{"formula": "GeSb2SeTe3", "sg": "R3m, no. 160", "xc": "rev-vdW-DF2", "unit-cell volume (hexagonal axes, Z = 3) [Å³]": 606.5, "volume per atom [Å³]": 28.88}